Computed values

r2SCAN+rVV10 run on CsLaIn2Br6 [R3] finished: electron effective mass m_n* (density of states) = 21 m0, N_c at 300 K = 2.5e+21 cm⁻³, splitting between the lowest and second-lowest conduction bands = 0.03 eV, effective mass of a hole (m*_h) = 2.9 m0, density-of-states mass m_d* for holes = 2.6 m0, effective valence band density of states (300 K) = 1e+20 cm⁻³
r2SCAN with HSE06 band edges run on K2Na4Be2O5 [P42/mnm], N_O center, crystallographic position 8j, x/a = 0.23, y/b = 0.23, z/c = 0.36 finished: photoluminescence linewidth at 300 K for recombination of a valence-band hole with the defect in charge state -1 = 0.63 eV
r2SCAN meta-GGA run on vanadium digermanide (10-10) surface [P6222], a half layer of Ge termination above Ge finished: E_vac − E_F = 4.52 eV
HSE06 with spin–orbit coupling run on NaBaP [P-62m], p-type transport finished: Seebeck coefficient S at T = 600 K and doping concentration 1e+18 cm⁻³ = 532 μV K⁻¹, Seebeck coefficient S at T = 600 K and doping concentration 1e+19 cm⁻³ = 338 μV K⁻¹, Seebeck coefficient S at T = 600 K and doping concentration 1e+20 cm⁻³ = 176 μV K⁻¹, Seebeck coefficient S at T = 600 K and doping concentration 1e+21 cm⁻³ = 104 μV K⁻¹
r2SCAN meta-GGA run on NiPd2 (0 0 1) surface [I4/mmm] finished: E_vac − E_F = 4.87 eV
r2SCAN meta-GGA run on Y2Zn3Ga5 [Ibam] finished: plasma frequency ω_p = 4.30 eV, rms Fermi velocity ⟨v_F²⟩^(1/2) = 7.43 ×10⁵ m/s, resistivity–mean free path product (ρλ) = 21.3 ×10⁻¹⁶ Ω m², plasma frequency along the direction where it is lowest = 3.51 eV, Drude plasma energy (maximum over directions) = 4.73 eV, resistivity–mean free path product along the best axis = 18.9 ×10⁻¹⁶ Ω m²
DFT (PBEsol) run on TiWN [P31m] (remark: without LO-TO splitting) finished: top zone-centre optical mode = 656 cm⁻¹
r2SCAN with spin–orbit coupling run on K2NaGaAs2 [Ibam], p-type transport finished: largest ratio of power factor to scattering time at 300 K = 9.6 ×10¹⁰ W/(m K² s), largest ratio of power factor to scattering time at 600 K = 17 ×10¹⁰ W/(m K² s), largest ratio of power factor to scattering time at 900 K = 23 ×10¹⁰ W/(m K² s)
r2SCAN meta-GGA run on FePt4 [I4/m] finished: magnetic moment per atom = 0.96 μ_B/atom
r2SCAN meta-GGA run on CuZn5Ga [C2/c] finished: density of states at the Fermi energy = 0.21 per eV per atom
r2SCAN+rVV10 run on Rb3Y3PuS8 [R-3m] finished: average atomic basin volume of rubidium from Bader analysis = 27.9 Å3, average atomic basin volume of yttrium from Bader analysis = 14.6 Å3, average atomic basin volume of plutonium from Bader analysis = 18.8 Å3, average atomic basin volume of sulfur from Bader analysis = 33.6 Å3
r2SCAN+U run on Y2MnSnO6 [R3] finished: valence-band separation E_v1 − E_v2 within the VBM spin channel = 0.12 eV
r2SCAN meta-GGA run on Ca2ZnN2 [I4/mmm] finished: rms atomic displacement of calcium per Cartesian direction at 0 K = 0.047 angstrom, rms atomic displacement of zinc per Cartesian direction at 0 K = 0.043 angstrom, rms atomic displacement of nitrogen per Cartesian direction at 0 K = 0.059 angstrom
r2SCAN+D3(BJ) run on BiSbTe3 [Pmn21], sheet, 1 layer finished: cleavage energy E_cl = 0.31 J/m2
r2SCAN+U run on MnAsO4 [P21/c] (remark: not an altermagnet) finished: current spin polarization along the optimal direction = 0.00 %, maximum altermagnetic spin splitting = 0.00 eV, mean altermagnetic spin-splitting energy ⟨ΔE⟩ = 0.000 eV
r2SCAN+rVV10 run on amorphous ZrO2-HfO2-Y2O3-TiO2 (molar ratio 51.9:32:10.5:5.5) (remark: a learned potential made the glass) finished: c_v (harmonic, 500 K) = 0.450 kJ/(kg K), c_v (harmonic, 600 K) = 0.465 kJ/(kg K)
r2SCAN meta-GGA run on Sc5ZrAl6 [Immm] (remark: metallic, and in good metals electrons carry most of the heat) finished: Pugh's ratio B/G = 2.21, speed of sound (longitudinal) = 6.31 km/s, S-wave velocity V_S = 3.36 km/s, mean sound velocity v_m = 3.75 km/s, T_D = 418 K, minimal lattice thermal conductivity (k_min) = 1.0 W/m·K
r2SCAN+rVV10 run on Tl3LaPr2Te6 [C2/m] finished: hole effective mass m_h* normal to the (001) plane = 0.22 m0, hole effective mass along a = 0.27 m0, b-axis hole effective mass = 0.27 m0
DD-RSH-CAM run on strontium titanate [R-3c], Ti_i center (remark: By its imaginary polar vibration the perfect crystal would distort at 0 K, and these numbers are for the undistorted form) finished: (4+/3+) defect level above the top of the valence band = 2.85 eV, (4+/3+) defect level below the bottom of the conduction band = 1.48 eV
r2SCAN+rVV10 with HSE06 band edges run on AgZn2InTe4 [I-42m], Ag_Zn center finished: acceptor ionization energy (0/-) = 0.05 eV, (0/-) defect level below the bottom of the conduction band = 1.48 eV
r2SCAN meta-GGA run on Sr2CaWO6 [I4/m] finished: electron effective mass m_n* (density of states) = 2.1 m0, N_c at 300 K = 7.9e+19 cm⁻³, splitting between the lowest and second-lowest conduction bands = 0.62 eV, effective mass of a hole (m*_h) = 4.7 m0, density-of-states mass m_d* for holes = 16 m0, effective valence band density of states (300 K) = 1.6e+21 cm⁻³
r2SCAN+U+rVV10 run on Mo7TeBr16Cl8 [Cm] finished: mass density = 4.24 g/cm^3, E_compound − E_competing phases = 86 meV per atom
r2SCAN meta-GGA run on YIn [Cmcm] finished: ε_2^inter(0.5 eV) = 34, ε_2^inter(0.75 eV) = 24, ε_2^inter(1 eV) = 21, ε_2^inter(1.25 eV) = 23, ε_2^inter(1.5 eV) = 18, ε_2^inter(2 eV) = 11
r2SCAN+rVV10 and r2SCAN run on BiScSe3 [P21/m] finished: mean longitudinal optical phonon energy = 22 meV
r2SCAN meta-GGA run on CaRu4Sn6 (0 0 1) surface [I-42m], 14.7 Å thick film finished: E_vac − E_F = 4.66 eV
r2SCAN meta-GGA run on MgSe2 [Pnnm] finished: rms atomic displacement of magnesium per Cartesian direction at 298 K = 0.116 angstrom, rms atomic displacement of selenium per Cartesian direction at 298 K = 0.102 angstrom
r2SCAN meta-GGA run on Hf6CuC4 [Cmcm] finished: main component V_zz of the EFG tensor at Cu = -4.90 ×10²¹ V/m², η of the EFG at Cu = 0.38, Cu quadrupolar coupling magnitude = 26.1 MHz, highest pure quadrupole resonance frequency of copper = 13.3 MHz
r2SCAN meta-GGA run on Zn2WMoN4 [P-6m2] finished: electron effective mass m_n* (density of states) = 1.7 m0, N_c at 300 K = 5.7e+19 cm⁻³, splitting between the lowest and second-lowest conduction bands = 1.02 eV, effective mass of a hole (m*_h) = 0.75 m0, density-of-states mass m_d* for holes = 0.74 m0, effective valence band density of states (300 K) = 1.6e+19 cm⁻³
r2SCAN+rVV10 run on Na3PaSe4 [Cmmm] finished: E_above_hull = 28 meV per atom, atomization energy per atom = 4.13 eV atom⁻¹, mass density = 5.03 g/cm^3, formation energy with SOC = -1.508 eV atom⁻¹
r2SCAN with hybrid band edges run on amorphous Be0.7La0.3O1.15/4H-SiC interface (remark: a learned potential made the glass; this method failed a lab check: barrier for electrons) finished: conduction-edge offset (insulator relative to the semiconductor) = 1.418 eV
r2SCAN+rVV10 run on C11H9NO2Se [P-1] finished: average electron effective mass = 8.20 m0
optB88-vdW+U run on C4Cl3CoO4Si [R3] finished: calculated band gap E_g = 4.02 eV